First-principles data

When MnNi7As2 (space group I4/mmm, No. 139) is calculated with r2SCAN, the strain ε at the optimal simple lattice match with Si(111) is 6.2 %.